DFT results

Crystal & Symmetry & Functional & Remark & Result \\
\hline
tetragonal Sr$_5$Sn$_3$F & I4/mcm & r2SCAN & - & magnetization 0.035 T; spin polarization ratio at the Fermi level -43 % \\
Ru (0001) coating on Ta-terminated TaN (10−11) (tungsten carbide structure) & - & r2SCAN+rVV10 & - & W$_{sep}$ 4.99 J/m2; work of adhesion (capped at twice the metal surface energy) 4.99 J/m2; contact angle θ 57.5 degrees; interface distance d$_{int}$ 2.26 Å \\
orthorhombic Sm$_2$Ir$_3$Ge$_5$ & Ibam & r2SCAN & - & Sm 5d orbital occupancy per atom 2.2; occupied Sm 5d band center relative to the Fermi level -2.90 eV; Ir 5d orbital occupancy per atom 8.1; occupied Ir 5d band center relative to the Fermi level -3.28 eV; Ge 4s orbital occupancy per atom 1.4; occupied Ge 4s band center relative to the Fermi level -9.33 eV \\
monoclinic ThTe$_3$ & P2$_1$/m & r2SCAN+rVV10 & - & centroid of the occupied Te 5p PDOS (E$_{VBM}$ = 0) -1.92 eV \\
Cs2SrCrCl6 & I4/mmm & HSE06 & - & computed electronic band gap 3.07 eV \\
monoclinic K$_3$ClF$_6$ & P2$_1$/c & r2SCAN & - & distance to the convex hull 39 meV atom⁻¹; atomization energy per atom 2.97 eV/atom; D$_{calc}$ 2.38 g/cm3 \\
ScInAl2N4 & P2/m & WC & - & computed E$_g$^dir 1.866 eV \\
rhombohedral In$_2$Al$_2$P$_3$Sb & R3m & HISS & - & computed electronic band gap 1.61 eV \\
triclinic CsSb$_2$Cl$_7$ & P-1 & r2SCAN+rVV10 & - & principal EFG component V$_{zz}$ at the Cs site -1.84 ×10²¹ V/m²; EFG asymmetry parameter η at the Cs site 0.79; modulus of the cesium nuclear quadrupole coupling e²Qq/h 0.153 MHz; highest nuclear quadrupole resonance frequency of cesium 0.031 MHz \\
hexagonal GdPtP & P-6m2 & r2SCAN & - & DOS at the Fermi level (SOC included) 0.29 per eV per atom \\
tetragonal TiTaVO$_6$ & P4$_2$nm & r2SCAN+U shifted to the HSE06 gap & - & long-wavelength refractive index 2.30; ε$_∞$ 5.27; index of refraction n for 589 nm light 2.40; long-wavelength Δn 0.108; Δn at 589 nm 0.111; optical absorption edge at 1 μm⁻¹ (direct transitions only) 2.80 eV \\
rhombohedral LaHI$_2$ & R3m & rVV10+SOC & - & hole effective mass (harmonic mean over directions) 6.400 m_0 \\
tetragonal Zr$_5$VAu$_2$ & P-4m2 & HSE06 & not the ground state; without LO-TO splitting & highest-frequency Γ mode without LO–TO splitting 240 cm⁻¹ \\
monoclinic KAc$_2$(IO$_6$)(O$_2$) & P2/m & HSE06 & - & computed smallest direct gap 3.96 eV; computed electronic band gap E$_g$ with SOC included 3.74 eV; computed lowest direct energy gap with spin–orbit effects 3.96 eV \\
triclinic ZrTi$_2$Ni$_6$ & P-1 & r2SCAN & - & reflectance trough wavelength 740 nm; reflectivity at the dip 46 % \\
hexagonal Zr$_6$Ga$_2$Al & P-62m & r2SCAN & - & Zr 4d projected DOS at the Fermi level (states/eV per Zr atom) 0.83; Ga 4s projected DOS at the Fermi level (states/eV per Ga atom) 0.010; Ga 4p projected DOS at the Fermi level (states/eV per Ga atom) 0.19; Al 3p projected DOS at the Fermi level (states/eV per Al atom) 0.41 \\